First-principles data

r2SCAN+rVV10 run on 2H-MoSe2(0001), terminated by Se over Mo, from the bulk band edges finished: VBM depth below vacuum = 5.19 eV
r2SCAN+rVV10 run on HgCdTe2 [Cm], (31-3) surface, ending in HgCdTe2 over HgCdTe2, from the bulk band edges finished: VBM depth below vacuum = 5.18 eV
DFT (r2SCAN) run on chiolite Na5Al3F14(001), terminated by half a layer of Na over F, from the bulk band edges finished: VBM depth below vacuum = 6.52 eV
DFT (r2SCAN) run on Y2VO4(PO4) [I-4m2], (100)-oriented surface, terminated by O over O and Y2VO4P, from the bulk band edges finished: VBM depth below vacuum = 7.84 eV
r2SCAN+SOC run on ordered Sn0.25Ge0.75(001) [Cmcm], 8.3 Å slab, dangling bonds saturated with H finished: VBM depth below vacuum = 4.56 eV
hybrid DFT (HSE06) run on Gd3ONSe2(20-1) [C2/m], terminated by O over Gd, from the bulk band edges finished: VBM depth below vacuum = 5.43 eV
DFT (r2SCAN) run on YBi(AsO4)2 [I-4m2], (100) surface, ending in 2 O over YBiAs2O4, from the bulk band edges finished: VBM depth below vacuum = 7.36 eV
r2SCAN+rVV10 run on Sc2Te3(103) [Fddd], terminated by Sc2Te3 over Sc2Te3, from the bulk band edges finished: VBM depth below vacuum = 4.89 eV
hybrid DFT (HSE06) run on FeSbO2F2 [C2/c], (301) surface, ending in FeSbO2F2 over FeSbO2F2, from the bulk band edges finished: VBM depth below vacuum = 7.52 eV
hybrid DFT (HSE06) run on YAgSe2(110) [P-421m], terminated by half a layer of Ag over Se, from the bulk band edges finished: VBM depth below vacuum = 5.87 eV
r2SCAN+rVV10 run on ordered In0.75Ga0.25Sb(101) [I-42m], terminated by half a layer of In over Sb, from the bulk band edges finished: VBM depth below vacuum = 4.52 eV
DFT (r2SCAN) run on Pr2Be2GeO7(101) [P-421m], terminated by Pr over 2 O, from the bulk band edges (remark: 4f levels left out) finished: VBM depth below vacuum = 6.13 eV
DFT (r2SCAN) run on FeGa3(100) [P42/mnm], terminated by FeGa2 over FeGa2, from the bulk band edges finished: VBM depth below vacuum = 4.77 eV
hybrid DFT (HSE06) run on ordered Mg0.25Hg0.75S(100) [P-43m], terminated by half a layer of Hg over 2 S, from the bulk band edges finished: VBM depth below vacuum = 6.24 eV
hybrid DFT (HSE06) run on RbGeO6I(11-20) [P312], 10.1 Å thick finished: VBM depth below vacuum = 7.45 eV
hybrid DFT (HSE06) run on LiYSiO4(12-1) [P21/c], terminated by O over O and 2 O, from the bulk band edges finished: VBM depth below vacuum = 8.32 eV
HSE06@PBE run on Ga6SbAs5(10-10) [P31m], 18.2 Å thick finished: VBM depth below vacuum = 5.07 eV
hybrid DFT (HSE06) run on Y3Si2O8Cl [Pnma], (010) surface, ending in half a plane of YCl over O, from the bulk band edges finished: VBM depth below vacuum = 7.10 eV
DFT (r2SCAN) run on La5Gd3O12(01-1) [P1], terminated by O over LaO2, from the bulk band edges finished: VBM depth below vacuum = 4.47 eV
DFT (r2SCAN) run on KOH(001) [P21/c], terminated by H over O, from the bulk band edges finished: VBM depth below vacuum = 4.62 eV
hybrid DFT (HSE06) run on Cu2Nb8O21(110) [C2/m], terminated by O over O and Nb2O, from the bulk band edges finished: VBM depth below vacuum = 6.05 eV
DFT (PBEsol) run on hexagonal Gd2O3(0001) [P-3m1], 5.8 Å thick finished: VBM depth below vacuum = 5.86 eV
hybrid DFT (HSE06) run on Hg-1212 (Ba2CaCu2HgO6), (101)-oriented surface, terminated by CuO over Ba, from the bulk band edges finished: VBM depth below vacuum = 4.02 eV
hybrid DFT (HSE06) run on InGaS2Se(010) [Cm], 7.6 Å thick finished: VBM depth below vacuum = 6.91 eV
DFT (PBEsol) run on Sr2OTe(110) [Cmcm], 12.2 Å thick finished: VBM depth below vacuum = 4.37 eV
HSE06+D3 run on TiS2 [P63mc], 2D slab, 5L (remark: doubtful) finished: VBM depth below vacuum = 6.24 eV
DFT (r2SCAN) run on Pb2UTeO8(001) [P21/c], terminated by O over Pb, from the bulk band edges finished: VBM depth below vacuum = 6.09 eV
DFT (PBEsol) run on Ca2CrNbO6(010) [P21/c], 5.5 Å thick (remark: not the ground state) finished: VBM depth below vacuum = 3.49 eV
r2SCAN+rVV10 run on AlPS4 [P222], (001) surface, ending in 2 S over AlP and 2 S, from the bulk band edges finished: VBM depth below vacuum = 6.36 eV
DFT (r2SCAN) run on CaAsP2(010) [P-1] finished: VBM depth below vacuum = 3.80 eV
DFT (r2SCAN) run on YSe2(001) [P21/c], terminated by YSe2 over YSe2, from the bulk band edges finished: VBM depth below vacuum = 4.67 eV
r2SCAN+rVV10 run on Ba4GeSiS8(110) [Pmc21], terminated by 2 S (out of Ba2GeSiS4) over Ba2GeSiS2 (out of Ba2GeSiS4) and 3 S, from the bulk band edges finished: VBM depth below vacuum = 6.72 eV